Ca2AsCl in P3m1 ((0001) plane strained biaxially by -1.5%) was studied in PBEsol, where its static dielectric constant κ equals 9.8.
Ra7BaPt in I4mm was studied in isotropic Eliashberg theory in PBEsol, where its superconducting critical temperature Tc from the isotropic Eliashberg equations equals 0.0 K.
LiCoIn2 in Fm-3m was studied in r2SCAN, where its density ρ equals 7.76 g/cm3 and its E_coh equals 2.83 eV/atom.
IrAu3Be2 in P4/mmm was studied in r2SCAN, where its density ρ equals 16.18 g/cm3, its E_coh equals 4.48 eV/atom and its D(EF) equals 0.20 per eV per atom.